Compound	Symmetry	Functional	Result
YbCd(OH)2Cl2	P3m1	r2SCAN+rVV10	conventional cell volume 122.8 Å³; number of formula units Z 1; volume per atom 15.35 Å³
TaSi4C4Sn	P3m1	DFT-LDA	volume of the conventional unit cell (Z = 1) 125.9 Å³; volume per atom 12.59 Å³
Au2PdIn	I4/mmm	PET-OMat-S (machine-learned potential)	volume of the conventional unit cell 144.2 Å³; number of formula units Z 2; volume per atom 18.03 Å³
Ti6MoCo5	Immm	SevenNet-0 (machine-learned potential)	unit-cell volume 326.2 Å³; number of formula units Z 2
MgCdSe2	P-4m2	PET-OMat-S (machine-learned potential)	unit-cell volume 227.1 Å³; number of atoms in the cell 8
TiHfWC3	Imm2	PET-OMAD-S (machine-learned potential)	conventional cell volume 128.5 Å³; number of formula units Z 2; volume per atom 10.71 Å³
Mg5HgO6	C2/m	DFT (PBE)	unit cell volume (24 atoms) 255.4 Å³; volume per atom 10.64 Å³
BaYF5	C2/c	r2SCAN meta-GGA	conventional cell volume 418.9 Å³; number of atoms in the cell 28; volume per atom 14.96 Å³
SnSi2O6	C222	rigid-ion Morse (force field)	volume of the conventional unit cell 302.6 Å³; number of atoms in the cell 18
CsCeS2	R-3m	MACE-MPA-0 (machine-learned potential)	unit cell volume (hexagonal axes) 381.1 Å³; number of formula units Z 3
Ni4Ag3	I4/mmm	EAM (force field)	cell volume V (Z = 2) 196.2 Å³
Ca3LaAu2	Pmc21	r2SCAN meta-GGA	unit cell volume 363.0 Å³; number of atoms in the cell 12
PbAg4Sb2	R-3m	PET-MAD-S 1.6 (machine-learned potential)	unit cell volume (hexagonal axes) 485.7 Å³; number of atoms in the cell 21
AlGaN2	Cm	r2SCAN meta-GGA	conventional cell volume (16 atoms) 174.6 Å³
NbAs2	C2/m	DFT (PBE)	unit cell volume (Z = 4) 220.2 Å³
KAgPuSeS2	P21/m	r2SCAN+rVV10	cell volume V (12 atoms) 311.5 Å³